GaAuLa4 [No. 123] by r2SCAN → c-axis resistivity scaling figure of merit (ρ0λ) 21.56 10⁻¹⁶ Ω m²
CuPdCaGe2 [No. 119] by r2SCAN → c-axis resistivity scaling figure of merit (ρ0λ) 10.00 10⁻¹⁶ Ω m²
ZnAgZr4 [No. 123], using the Ti4AgZn cell parameters by PBEsol → c-axis resistivity scaling figure of merit (ρ0λ) 15.23 10⁻¹⁶ Ω m²
Ta2PtAl3 [R-3m], on the lattice of Ta2CoAl3 by PBEsol → c-axis resistivity scaling figure of merit (ρ0λ) 13.07 10⁻¹⁶ Ω m²